Ba5Bi3 [P63/mcm] by r²SCAN+rVV10 → r2SCAN full-QHA average linear CTE at 300 K 21.6 10⁻⁶/K, percentage of the positive CTE contribution offset by negative-Grüneisen modes at 300 K (r2SCAN) 0.00 %, adiabatic temperature change with pressure dT_ad/dP (300 K, r2SCAN with dispersion) 17.97 K/GPa
MnP-type PtGe by r2SCAN → r2SCAN full-QHA average linear CTE at 300 K 12.9 10⁻⁶/K, percentage of the positive CTE contribution offset by negative-Grüneisen modes at 300 K (r2SCAN) 0.00 %